WC-type MoP (101̄1)/tetragonal BaTiO₃ (100) by r²SCAN+rVV10 with HSE06 band edges (remark: this method failed a lab check: a barrier's change between two metals on one substrate) → electron Schottky barrier 0.30 eV, hole Schottky barrier 2.98 eV
interfacial O interstitial, Er₃Si₅(0001) on Si(111), 2D concentration of 1.3×10¹⁴ atoms per cm² by r2SCAN meta-GGA (remark: another sort of site lies lower; an idealized interface; this method failed its lab check) → electron injection barrier at the contact 0.18 eV, Schottky barrier height for holes 0.60 eV
β′-NbRu (101)/PbFCl-type LaSF (001) by r²SCAN+rVV10 with HSE06 band edges (remark: this method failed a lab check: a barrier's change between two metals on one substrate) → electron Schottky barrier -0.25 eV, hole Schottky barrier 2.61 eV
cubic ScPt₃ (100)/anti-Ruddlesden-Popper Ca₄P₂O (110), fit 2 by r²SCAN+rVV10 with HSE06 band edges (remark: this method failed a lab check: a barrier's change between two metals on one substrate) → electron Schottky barrier 1.01 eV, hole Schottky barrier 1.03 eV
CsCl-type HoHg (111)/hexagonal BeO (101̄0) by r²SCAN+rVV10 with HSE06 band edges (remark: this method failed a lab check: a barrier's change between two metals on one substrate; 4f levels left out) → electron Schottky barrier 4.18 eV, hole Schottky barrier 5.41 eV
YGa₆ in contact with O-terminated diamond (100) by r²SCAN with HSE06 band edges (remark: this method failed its lab check) → electron Schottky barrier 4.08 eV, hole Schottky barrier 1.22 eV
hexagonal Hf (0001)/orthorhombic SrN₆ (001) by r²SCAN+rVV10 with HSE06 band edges (remark: this method failed a lab check: a barrier's change between two metals on one substrate) → electron Schottky barrier 1.24 eV, hole Schottky barrier 3.67 eV
ErSi in contact with Ga₂AsP (001) by r²SCAN with HSE06 band edges (remark: this method failed a lab check: a barrier's change between two contacts on one III–V crystal; this method failed a lab check: a barrier's change between two nitrides or other such compounds on Si or Ge; 4f levels left out) → electron Schottky barrier 0.65 eV, hole Schottky barrier 1.16 eV